Computed values

[MACE-MPA-0 (machine-learned potential)] LiAgMn2TiSe6 in P312: transverse speed of sound in a polycrystal = 1.575 km/s, elastic Debye temperature = 192.5 K
[r²SCAN+rVV10] AgNiTe4 in P2/m: mean Bader basin volume (Ag) = 19.8 Å³, mean Bader basin volume (Ni) = 12.8 Å³, mean Bader basin volume (Te) = 28.7 Å³
[r²SCAN+rVV10] TaP(001) (I41md)/LaSn3(100) (Pm-3m) interface: contact potential = 1.11 eV
[r²SCAN+U and HSE06] BiCrSnO6 in P42nm, tetragonal: static dielectric constant = 12.2
[r2SCAN] SrPtIn5 in P4/mmm, tetragonal: elastic constant (C11) = 111 GPa, elastic constant (C12) = 30.4 GPa, elastic constant (C13) = 36.0 GPa, elastic constant (C33) = 92.9 GPa, elastic constant (C44) = 25.4 GPa, elastic constant (C66) = 29.5 GPa
[r²SCAN+rVV10] CuCrP2S6 in P21/c, monoclinic: elastic constant (C44) = 9.2 GPa, elastic constant (C55) = 8.8 GPa, elastic constant (C66) = 45.3 GPa, elastic constant (C15) = 0.2 GPa, elastic constant (C25) = -1.1 GPa, elastic constant (C35) = -0.6 GPa
[r²SCAN+rVV10] C9H8BrIOSe in P21, monoclinic: energy above hull = 262 meV/atom, cohesive energy = 4.61 eV/atom, density = 2.54 g/cm³, formation energy with spin-orbit coupling = -0.011 eV/atom
[HSE06] CdGa2HfO6 in P-3m1, trigonal, (11-20) surface plane, t_film = 3.4 Å: calculated smallest direct gap = 4.144 eV
[LDA] Sb2OSe2 in C2/m, monoclinic: volume = 22.8 Å³/atom
[r2SCAN] Ge(100) contacted by IrSi: interface energy = 1.12 J/m²
[PBEsol+DMFT] NiIr2Se4 in C2/m, -2.4% uniaxial strain along [001]: largest lasting moment of a d shell in the paramagnet = 0.440 μB, largest instantaneous moment of a d shell = 1.044 μB, mass enhancement of the quasiparticles = 1.684
[r2SCAN] Na2GeO3 in Cmc21: electrons per atom (filled shells, Ge 4s) = 0.6, band centre from the valence band top (filled shells, Ge 4s) = -6.56 eV, electrons per atom (filled shells, Ge 4p) = 1.0, band centre from the valence band top (filled shells, Ge 4p) = -3.34 eV, electrons per atom (filled shells, O 2p) = 5.1, band centre from the valence band top (filled shells, O 2p) = -1.63 eV
[SG4] TaP in I41md, -2.4% uniaxial strain along [110]: lowest optical phonon at the zone centre (negative if imaginary) = 145.3 cm⁻¹
[MS-PBEl] Hf3S2Te4 in P3m1, trigonal: calculated band gap = 0.00 eV
[r2SCAN] Sc2Co5SnB2 in P4/mbm, tetragonal: resistivity times mean free path along worst axis = 37.6 ×10⁻¹⁶ Ω m², spin polarisation of current = 55 %
[r²SCAN+rVV10 with HSE06 band edges] Mo0.5W0.5Se2/MoSe2 van der Waals heterostructure (remark: this method failed a lab check: barrier for holes): hole barrier from the lower sheet into the upper = -0.192 eV